DFT results

At the r2SCAN+rVV10 and r2SCAN level, monoclinic AgZnGaTe3 (silver zinc gallium telluride) (Cm) shows a stiffness matrix element C44 of 23.6 GPa, a stiffness matrix element C55 of 20.8 GPa, a stiffness matrix element C66 of 13.7 GPa, a stiffness matrix element C15 of -0.9 GPa, a stiffness matrix element C25 of -5.4 GPa and a stiffness matrix element C35 of 8.3 GPa.